Calculated properties

Q: What does PBEsol give for Co2Cu4Al in C2/m?
A: The unit cell volume (14 atoms) is 158.3 Å³ and the volume per atom is 11.31 Å³.

Task: estimate the SOGGA result for CdMg2Zn2S2Te3 in Cm.
Answer: volume of the conventional unit cell 533.9 Å³ and number of formula units Z 2

Task: estimate the PBE result for rhombohedral BaTiO3 in R3m.
Answer: cell volume (hexagonal axes, Z = 3) 203.1 Å³

Task: estimate the PBEsol result for Ti2Mo2CN in I-4m2.
Answer: unit cell volume (Z = 2) 148.5 Å³ and volume per atom 12.38 Å³

Q: What does PBEsol give for BiSeI in Pnma?
A: The unit cell volume (Z = 4) is 384.2 Å³ and the volume per atom is 32.01 Å³.

Task: estimate the r2SCAN result for KAuO2 in Cmce.
Answer: unit cell volume (Z = 8) 527.4 Å³

Task: estimate the PET-OMat-S (machine-learned potential) result for tetragonal PbWO4.
Answer: unit cell volume (24 atoms) 378.2 Å³ and volume per atom 15.76 Å³

Task: estimate the BEEF-vdW result for Ca2NbO4 in I4/mmm.
Answer: unit cell volume (Z = 2) 194.9 Å³ and volume per atom 13.92 Å³